First-principles data

formula  space group  theory  ratio of upper to lower edge energy of the lowest-energy phonon gap with the r2SCAN meta-GGA (taken as 1 if gapless)  DFT-r2SCAN zero point energy [meV atom⁻¹]  entropy of lattice vibrations at 298 K at the r2SCAN level [J/(mol K)]  C$_V$(298 K) from r2SCAN harmonic phonons [J/(mol K)]
LiLa$_2$FeO$_6$  #148  harmonic phonons (r2SCAN, with PBEsol+U's Born charges)  1.07  62.6  207  195